DFT results

According to PBEsol, harmonic, at constant volume, Ba2O3Tl2 (I2_13, #199) has a PBEsol harmonic phonon heat capacity CV at 298 K of 163.1 J/(mol K).

According to PBEsol, harmonic, NaCaYF6 (P3) has a ratio of upper to lower edge frequency of the lowest phonon band gap (PBEsol, 1 if no gap) of 1, a zero-point vibrational energy calculated with PBEsol of 47.3 meV per atom, a harmonic lattice entropy at 298 K from PBEsol phonons of 211.5 J/(mol K) and a PBEsol harmonic phonon heat capacity CV at 298 K of 196.2 J/(mol K).

According to PBEsol, quasi-harmonic to first order, at constant pressure, CdNaSb (F-43m, #216) has an isobaric heat capacity Cp at 300 K (PBEsol) of 74.7 J/(mol K).

According to PET-OMAD-S (machine-learned potential), AuLi3 (Fm-3m, #225) has a lowest Γ-point phonon frequency excluding acoustic modes (imaginary reported as negative) of 175.9 cm-1, a directionally averaged linear coefficient of thermal expansion (CTE) at 300 K of 34.49 ×10⁻⁶ K⁻¹, a Grüneisen parameter at 300 K of 1.572, a heat capacity at constant pressure (300 K) of 92.12 J/(mol K) and an absolute entropy at 298.15 K of 121.04 J/(mol K).

At the PET-OMAD-S (machine-learned potential) level, ordered Ga0.5Al0.5Sb (I-42d, #122) shows a lowest Γ-point phonon frequency excluding acoustic modes (imaginary reported as negative) of 59.57 cm-1, a directionally averaged linear coefficient of thermal expansion (CTE) at 300 K of 5.615 ×10⁻⁶ K⁻¹, a Grüneisen parameter at 300 K of 0.606, a heat capacity at constant pressure (300 K) of 46.74 J/(mol K) and an absolute entropy at 298.15 K of 72.32 J/(mol K).

According to a learned potential, harmonic, on a structure that the potential relaxed and DFT didn't, HNiTi3 (P4_2/mmc, #131) (element: H) has an upper edge divided by lower edge of the lowest-frequency gap in the phonon spectrum computed with a machine-learning force field (1 without a gap) of 3.36, a zero-point energy from a machine-learned potential of 79.0 meV per atom, a MLIP vibrational entropy S_vib at 298 K of 128.0 J/(mol K) and an average vibrational frequency of H from a machine-learning potential of 1398 cm-1.

According to PET-OMAD-S (machine-learned potential), AlGaP2 (P-4m2) has a directionally averaged linear coefficient of thermal expansion (CTE) at 300 K of 3.792 ×10⁻⁶ K⁻¹, a Grüneisen parameter at 300 K of 0.526, a heat capacity at constant pressure (300 K) of 85.48 J/(mol K) and an absolute entropy at 298.15 K of 97.20 J/(mol K).

At the a learned potential, quasi-harmonic to first order, at constant pressure, on a structure that the potential relaxed and DFT didn't level, Pt2AlTaO8 (Immm) shows a Cp at 300 K (MLIP) of 210 J/(mol K).

According to PET-OMAD-S (machine-learned potential), Al2GaN3 (I-4m2, #119) has a lowest Γ-point phonon frequency excluding acoustic modes (imaginary reported as negative) of 203.8 cm-1, a directionally averaged linear coefficient of thermal expansion (CTE) at 300 K of 3.500 ×10⁻⁶ K⁻¹, a Grüneisen parameter at 300 K of 0.797, a heat capacity at constant pressure (300 K) of 97.80 J/(mol K) and an absolute entropy at 298.15 K of 76.02 J/(mol K).

According to PBEsol, Mg3CdTe4 (Cm) has a relative permittivity εr (electronic contribution, averaged over directions) of 6.192, a directionally averaged linear coefficient of thermal expansion (CTE) at 300 K of 2.710 ×10⁻⁶ K⁻¹, a Grüneisen parameter at 300 K of 0.261, a heat capacity at constant pressure (300 K) of 189.76 J/(mol K), an absolute entropy at 298.15 K of 331.52 J/(mol K) and a mean long-wavelength refractive index of 2.488.

According to r2SCAN, harmonic, at constant volume, P2PdRbTl (Cmcm, #63) (element: Rb) has a constant-volume heat capacity at 298 K (r2SCAN, harmonic approximation) of 117.5 J/(mol K).

According to r2SCAN, harmonic, IrSSb (Pca2_1, #29) (element: Sb) has an upper bound over lower bound of the lowest forbidden phonon frequency range (DFT-r2SCAN, 1 if there is none) of 1.08, a r2SCAN-calculated energy of zero-point motion of 39.6 meV per atom, a vibrational contribution to the entropy at 298 K using the r²SCAN functional of 84.3 J/(mol K), a centroid of the Sb-projected phonon DOS calculated with r2SCAN of 178 cm-1, an antimony mean force constant ⟨F⟩ calculated with r2SCAN of 252 N/m and a 1D u_rms(Sb) at 0 K (r2SCAN) of 0.03 angstrom.

According to PBEsol, quasi-harmonic to first order, at constant pressure, with the electrons' part, if any, Hg2RuTlTm4 (P4/mmm, #123) has an isobaric heat capacity Cp at 300 K (PBEsol) of 204.8 J/(mol K).

At the r2SCAN+rVV10, harmonic level, CsN2V (Fd-3m, #227) shows an upper bound over lower bound of the lowest forbidden phonon frequency range (DFT-r2SCAN, 1 if there is none) of 1.29, a r2SCAN-calculated energy of zero-point motion of 62.0 meV per atom and a vibrational contribution to the entropy at 298 K using the r²SCAN functional of 102.0 J/(mol K).

At the a learned potential, harmonic, on a structure that the potential relaxed and DFT didn't level, LiS8Sb5 (P-1, #2) shows an upper edge divided by lower edge of the lowest-frequency gap in the phonon spectrum computed with a machine-learning force field (1 without a gap) of 1.05, a zero-point energy from a machine-learned potential of 33.6 meV per atom and a MLIP vibrational entropy S_vib at 298 K of 486 J/(mol K).

At the PBEsol, harmonic level, CTi7 (R3m, #160) shows a ratio of upper to lower edge frequency of the lowest phonon band gap (PBEsol, 1 if no gap) of 1.1, a zero-point vibrational energy calculated with PBEsol of 48.4 meV per atom and a harmonic lattice entropy at 298 K from PBEsol phonons of 203.2 J/(mol K).

According to PBEsol, quasi-harmonic to first order, at constant pressure, with the electrons' part, if any, La4Sb3 (I-43d) has an isobaric heat capacity Cp at 300 K (PBEsol) of 178.5 J/(mol K).

According to a learned potential, harmonic, on a structure that the potential relaxed and DFT didn't, Cu4P3Sr (P4/mmm, #123) has an upper edge divided by lower edge of the lowest-frequency gap in the phonon spectrum computed with a machine-learning force field (1 without a gap) of 1.12, a zero-point energy from a machine-learned potential of 33.6 meV per atom and a MLIP vibrational entropy S_vib at 298 K of 262.4 J/(mol K).

According to PET-OMAD, quasi-harmonic to first order, at constant pressure (on a structure that the potential relaxed and DFT didn't), SbSiW (C2/m, #12) has a Cp at 300 K (MLIP) of 69.6 J/(mol K).

According to PET-OMAD-S (machine-learned potential), B2 RuAl (Pm-3m) has a directionally averaged linear coefficient of thermal expansion (CTE) at 300 K of 8.242 ×10⁻⁶ K⁻¹, a Grüneisen parameter at 300 K of 1.806, a heat capacity at constant pressure (300 K) of 44.98 J/(mol K) and an absolute entropy at 298.15 K of 51.48 J/(mol K).

According to PBEsol, ordered AlP0.5As0.5 (P3m1, #156) has a lowest Γ-point phonon frequency excluding acoustic modes (imaginary reported as negative) of 82.74 cm-1, a directionally averaged linear coefficient of thermal expansion (CTE) at 300 K of 3.062 ×10⁻⁶ K⁻¹, a linear thermal expansion coefficient perpendicular to the c axis at 300 K of 3.170 ×10⁻⁶ K⁻¹, an αc at 300 K of 2.847 ×10⁻⁶ K⁻¹, a Grüneisen parameter at 300 K of 0.443 and a heat capacity at constant pressure (300 K) of 42.86 J/(mol K).

At the PET-OMAD-S (machine-learned potential) level, stannite Cu2GeS4Zn shows a lowest Γ-point phonon frequency excluding acoustic modes (imaginary reported as negative) of 80.19 cm-1, a directionally averaged linear coefficient of thermal expansion (CTE) at 300 K of 7.588 ×10⁻⁶ K⁻¹, a Grüneisen parameter at 300 K of 0.911, a heat capacity at constant pressure (300 K) of 181.28 J/(mol K) and an absolute entropy at 298.15 K of 242.24 J/(mol K).

At the PBEsol level, 3R-CuO2Rh shows a lowest Γ-point phonon frequency excluding acoustic modes (imaginary reported as negative) of 137.0 cm-1, a directionally averaged linear coefficient of thermal expansion (CTE) at 300 K of 3.813 ×10⁻⁶ K⁻¹, a Grüneisen parameter at 300 K of 0.749, a heat capacity at constant pressure (300 K) of 74.68 J/(mol K) and an absolute entropy at 298.15 K of 79.12 J/(mol K).

According to PBEsol, harmonic, NiH (Fm-3m) (element: H) has a ratio of upper to lower edge frequency of the lowest phonon band gap (PBEsol, 1 if no gap) of 2.07, a zero-point vibrational energy calculated with PBEsol of 86.3 meV per atom, a harmonic lattice entropy at 298 K from PBEsol phonons of 32.8 J/(mol K), a PBEsol harmonic phonon heat capacity CV at 298 K of 32.8 J/(mol K), a H-projected mean phonon frequency from PBEsol of 739 cm-1 and a H RMS thermal displacement per Cartesian direction at 298 K from PBEsol of 0.160 angstrom.

At the PBEsol level, B2NP (P-4m2, #115) shows an absolute entropy at 298.15 K of 30.524 J/(mol K).

At the PBEsol level, As2Ta (I4/mmm, #139) shows an absolute entropy at 298.15 K of 105.15 J/(mol K).

According to r2SCAN, harmonic, at constant volume, BeO3Si (Aem2, #39) has a constant-volume heat capacity at 298 K (r2SCAN, harmonic approximation) of 70.5 J/(mol K).

According to PET-OMAD-S (machine-learned potential), AlB2-type B2Ta (P6/mmm, #191) has a directionally averaged linear coefficient of thermal expansion (CTE) at 300 K of 8.118 ×10⁻⁶ K⁻¹, a Grüneisen parameter at 300 K of 2.111, a heat capacity at constant pressure (300 K) of 51.03 J/(mol K) and an absolute entropy at 298.15 K of 48.75 J/(mol K). Experiment gives it a linear thermal expansion coefficient of 8.46 10⁻⁶/K (hexagonal), a heat capacity of 48.12 J/(mol K) (AlB2 type) and a standard entropy of 44.4 J/(mol K) (298 K).

According to PBEsol, quasi-harmonic to first order, at constant pressure, with the electrons' part, if any, BaBiLi (Pnma, #62) has an isobaric heat capacity Cp at 300 K (PBEsol) of 73.2 J/(mol K).

According to PBEsol, zinc blende MgTe has a directionally averaged linear coefficient of thermal expansion (CTE) at 300 K of 3.802 ×10⁻⁶ K⁻¹, a Grüneisen parameter at 300 K of 0.357, a heat capacity at constant pressure (300 K) of 47.02 J/(mol K) and an absolute entropy at 298.15 K of 77.62 J/(mol K). When MgTe (hexagonal, P63mc) is measured, the standard entropy is 74.5 J/(mol K) (298 K).

At the PBEsol, harmonic level, Pd2InAl (Fm-3m) shows a ratio of upper to lower edge frequency of the lowest phonon band gap (PBEsol, 1 if no gap) of 1.13, a zero-point vibrational energy calculated with PBEsol of 25.4 meV per atom and a harmonic lattice entropy at 298 K from PBEsol phonons of 159.2 J/(mol K).

According to a learned potential, harmonic, on a structure that the potential relaxed and DFT didn't, CuTe2 (Pnnm, #58) has an upper edge divided by lower edge of the lowest-frequency gap in the phonon spectrum computed with a machine-learning force field (1 without a gap) of 1.1, a zero-point energy from a machine-learned potential of 18.8 meV per atom and a MLIP vibrational entropy S_vib at 298 K of 137.1 J/(mol K).